Simulation summary

La₆MoO₁₂ in #148, temperature: 300, mass of: Mo, mass: 183.8 by Boltzmann equation in r2SCAN, with Mo's mass set to 183.8 => mean lattice thermal conductivity at 300 K by the Boltzmann equation in r2SCAN, with one element's mass changed 3.20 W/(m K), lattice thermal conductivity in its best direction at 300 K by the Boltzmann equation in r2SCAN, with one element's mass changed 3.75 W/(m K), lattice thermal conductivity in its worst direction at 300 K by the Boltzmann equation in r2SCAN, with one element's mass changed 2.92 W/(m K), ratio of the best direction's lattice thermal conductivity to the worst's at 300 K by the Boltzmann equation in r2SCAN, with one element's mass changed 1.28, mean lattice thermal conductivity with one isotope of each element at 300 K by the Boltzmann equation in r2SCAN, with one element's mass changed 3.20 W/(m K), mean width of the phonons, as a share of their frequency, at 300 K by the Boltzmann equation in r2SCAN, with one element's mass changed 3.37 %
Cu2ZnGeTeS3 in Cm, temperature: 300, mass of: Zn, mass: 200.6 by Boltzmann equation in r2SCAN, with Zn's mass set to 200.6 => mean lattice thermal conductivity at 300 K by the Boltzmann equation in r2SCAN, with one element's mass changed 4.88 W/(m K), lattice thermal conductivity in its best direction at 300 K by the Boltzmann equation in r2SCAN, with one element's mass changed 5.53 W/(m K), lattice thermal conductivity in its worst direction at 300 K by the Boltzmann equation in r2SCAN, with one element's mass changed 4.53 W/(m K), ratio of the best direction's lattice thermal conductivity to the worst's at 300 K by the Boltzmann equation in r2SCAN, with one element's mass changed 1.22, mean lattice thermal conductivity with one isotope of each element at 300 K by the Boltzmann equation in r2SCAN, with one element's mass changed 5.06 W/(m K), mean width of the phonons, as a share of their frequency, at 300 K by the Boltzmann equation in r2SCAN, with one element's mass changed 2.31 %
CaGa₄O₇ in #15, temperature: 300, mass of: Ca, mass: 137.3 by Boltzmann equation in r2SCAN, with Ca's mass set to 137.3 => mean lattice thermal conductivity at 300 K by the Boltzmann equation in r2SCAN, with one element's mass changed 5.99 W/(m K), lattice thermal conductivity in its best direction at 300 K by the Boltzmann equation in r2SCAN, with one element's mass changed 7.67 W/(m K), lattice thermal conductivity in its worst direction at 300 K by the Boltzmann equation in r2SCAN, with one element's mass changed 5.00 W/(m K), ratio of the best direction's lattice thermal conductivity to the worst's at 300 K by the Boltzmann equation in r2SCAN, with one element's mass changed 1.53, mean lattice thermal conductivity with one isotope of each element at 300 K by the Boltzmann equation in r2SCAN, with one element's mass changed 6.03 W/(m K), mean width of the phonons, as a share of their frequency, at 300 K by the Boltzmann equation in r2SCAN, with one element's mass changed 1.30 %
SrCd₃O₄ in #44, temperature: 300, mass of: Sr, mass: 40.1 by Boltzmann equation in r2SCAN, with Sr's mass set to 40.1 => mean lattice thermal conductivity at 300 K by the Boltzmann equation in r2SCAN, with one element's mass changed 4.94 W/(m K), lattice thermal conductivity in its best direction at 300 K by the Boltzmann equation in r2SCAN, with one element's mass changed 7.76 W/(m K), lattice thermal conductivity in its worst direction at 300 K by the Boltzmann equation in r2SCAN, with one element's mass changed 3.19 W/(m K), ratio of the best direction's lattice thermal conductivity to the worst's at 300 K by the Boltzmann equation in r2SCAN, with one element's mass changed 2.44, mean lattice thermal conductivity with one isotope of each element at 300 K by the Boltzmann equation in r2SCAN, with one element's mass changed 4.97 W/(m K), mean width of the phonons, as a share of their frequency, at 300 K by the Boltzmann equation in r2SCAN, with one element's mass changed 6.13 %